Crystal  Symmetry  Functional  Result
Ca2Li2Sn2Te5  P-3m1  DFT (r2SCAN)  conventional cell volume (11 atoms) 330.3 Å³
S2Se2TaW  P3m1  PBE+D3(BJ)  unit cell volume (Z = 2) 231.9 Å³
AsIrS  Pmn21  DFT (LDA)  unit cell volume 99.05 Å³; number of formula units Z 2
Hf3N5Zr2  C2/m  PET-MAD-S 1.6 (machine-learned potential)  unit cell volume 237.0 Å³; number of formula units Z 2
BaCaAu2Ag2  P-3m1  PET-OMAD-S (machine-learned potential)  unit cell volume 148.2 Å³; number of formula units Z 1
Ba4Mo2SO7  C2/m  DFT (r2SCAN)  conventional cell volume (Z = 2) 471.5 Å³; volume per atom 16.84 Å³
double perovskite Ba2YSbO6  Fm-3m  DFT (r2SCAN)  volume of the unit cell 601.2 Å³; number of formula units Z 4
AsB4NP2  Cm  DFT (r2SCAN)  volume of the unit cell (Z = 2) 177.5 Å³